First-principles data

crystal & case & functional & remark & result \\
\hline
amorphous Si2N2O & C on O's site, mean over sites & HSE06 hybrid DFT & this method missed its lab check in oxides; a learned potential made the glass; often inside a band & vertical defect level above E_v, charge state +1 to +2 -0.34 eV; vertical defect level below E_c, charge state +1 to +2 5.13 eV \\
Hf₁₈.₁₈N₁₈.₁₈O₄₅.₄₅Si₁₈.₁₈ glass & point defect Ga_Si, arithmetic mean over sites & HSE06 hybrid DFT & this method missed its lab check in oxides; a learned potential made the glass; only 1 of 6 sites gave a value & vertical defect level above E_v, charge state -2 to -1 2.09 eV; vertical defect level below E_c, charge state -2 to -1 2.22 eV \\
O₆₀Y₄₀ glass & point defect Pd_Y, arithmetic mean over sites & HSE06 hybrid DFT & this method missed its lab check; a learned potential made the glass; only 3 of 6 sites gave a value & vertical defect level above E_v, charge state 0 to +1 0.38 eV; vertical defect level below E_c, charge state 0 to +1 4.83 eV \\
Ga₄₀O₆₀ glass & point defect Mgᵢ, arithmetic mean over sites & HSE06 hybrid DFT & this method missed its lab check; a learned potential made the glass; only 1 of 6 sites gave a value & vertical defect level above E_v, charge state +1 to +2 2.03 eV; vertical defect level below E_c, charge state +1 to +2 1.84 eV \\
amorphous Si3N4 & V on Si's site, mean over sites & HSE06 hybrid DFT & this method missed its lab check in oxides; a learned potential made the glass; only 3 of 6 sites gave a value & vertical defect level above E_v, charge state 0 to +1 0.36 eV; vertical defect level below E_c, charge state 0 to +1 3.99 eV \\
Al₂₈.₅₇Mg₁₄.₂₉O₅₇.₁₄ glass & point defect Ge_Al, arithmetic mean over sites & HSE06 hybrid DFT & this method missed its lab check; a learned potential made the glass & vertical defect level above E_v, charge state 0 to +1 1.52 eV; vertical defect level below E_c, charge state 0 to +1 3.65 eV; vertical defect level above E_v, charge state -1 to 0 1.11 eV; vertical defect level below E_c, charge state -1 to 0 4.07 eV \\
Hf₃₃.₃₃O₆₆.₆₇ glass & point defect S_Hf, arithmetic mean over sites & HSE06 hybrid DFT & this method missed its lab check; a learned potential made the glass & vertical defect level above E_v, charge state +1 to 0 3.05 eV; vertical defect level below E_c, charge state +1 to 0 2.57 eV; vertical defect level above E_v, charge state -1 to 0 0.88 eV; vertical defect level below E_c, charge state -1 to 0 4.73 eV \\
Al₅₀N₅₀ glass & point defect Tiᵢ, arithmetic mean over sites & HSE06 hybrid DFT & this method missed its lab check in oxides; a learned potential made the glass & vertical defect level above E_v, charge state 0 to +1 1.74 eV; vertical defect level below E_c, charge state 0 to +1 1.74 eV \\
O₆₆.₆₇Zr₃₃.₃₃ glass & point defect Ce_Zr, arithmetic mean over sites & HSE06 hybrid DFT & this method missed its lab check; a learned potential made the glass & vertical defect level above E_v, charge state 0 to -1 4.19 eV; vertical defect level below E_c, charge state 0 to -1 1.02 eV; vertical defect level above E_v, charge state -1 to 0 1.92 eV; vertical defect level below E_c, charge state -1 to 0 3.28 eV \\
La₄₀O₆₀ glass & point defect Cuᵢ, arithmetic mean over sites & HSE06 hybrid DFT & this method missed its lab check; a learned potential made the glass & vertical defect level above E_v, charge state +2 to +1 3.38 eV; vertical defect level below E_c, charge state +2 to +1 1.37 eV; vertical defect level above E_v, charge state 0 to +1 2.33 eV; vertical defect level below E_c, charge state 0 to +1 2.38 eV \\